formula  space group  system  theory  remark  result
Sr6CaHf(BO3)6  R-3  holes  r²SCAN with spin–orbit coupling  The holes are so heavy that they may hop rather than move in bands, which the calculation assumes  peak relaxation-time-normalized power factor at 300 K 7.8 ×10¹⁰ W/(m K² s); peak relaxation-time-normalized power factor at 600 K 8.0 ×10¹⁰ W/(m K² s); peak relaxation-time-normalized power factor at 900 K 7.9 ×10¹⁰ W/(m K² s)
Y2RhZn  P4/mmm  -  r2SCAN  -  electronic DOS at the Fermi energy 0.60 per eV per atom
lithium magnesium titanium oxide (Li2MgTiO4)  I-4m2  -  r2SCAN  -  in-plane (ab) hole effective mass 1.2 m_e; hole effective mass along the c axis 9.2 m_e
rubidium vanadium bromide (RbVBr3)  P6_3/mmc  -  HSE06  -  net spin moment 0.60 μB per atom
wurtzite AlN  P63mc  Be on Al's site next to C on N's site  HSE06  Be_Al–C_N(+4) may not be converged  (+4/0) transition level above the valence band 1.05 eV; (+4/0) transition level below the conduction band 4.55 eV
ScPb  Cmcm  -  r²SCAN+SOC  -  V/N 25.0 Å3/atom
NbCo4Zn intermetallic  F-43m  -  r2SCAN  -  plasma frequency ωp 3.63 eV; rms band velocity at the Fermi level 2.33 ×10⁵ m/s; resistivity–mean free path product (ρλ) 9.48 ×10⁻¹⁶ Ω m²; spin polarization P of the electric current 9 %
Mg3B5C  P-6m2  -  r2SCAN  -  V/N 9.1 Å3/atom
Fe4Sb2O(CO2)2F20  P1  -  r²SCAN+U+rVV10  -  calculated density 3.51 g/cm³; decomposition energy ΔEd (compound minus competing phases) 39 meV/atom
AgHg3SbO6  R-3c  -  r2SCAN  -  bulk modulus 51 GPa
YMnAl3 intermetallic  Pnma  -  r2SCAN  -  Y 4d partial density of states at the Fermi level per eV per Y atom 0.59; Mn 3d partial density of states at the Fermi level per eV per Mn atom 0.76; Al 3p partial density of states at the Fermi level per eV per Al atom 0.21
Ba2CdN2  I4/mmm  -  r2SCAN  -  V/N 24.1 Å3/atom
Pd3Pt3Ag2 intermetallic  C2/m  -  BEEF-vdW  -  enthalpy of formation -0.03 eV per atom
lanthanum nitride (La2N)  R-3m  -  r²SCAN+rVV10  -  net spin moment 0.29 μB per atom
Ag2SiSe3  Cmc21  -  r2SCAN  -  shear modulus 13 GPa; Young's modulus 36 GPa
KLaSSe  R3m  -  r2SCAN  -  enthalpy of formation -2.16 eV per atom